Calculated properties

RPBE gives a MnLaSi(101) slab (Pnma) a non-dissociative N<sub>2</sub> adsorption energy with the RPBE functional of -1.46 eV.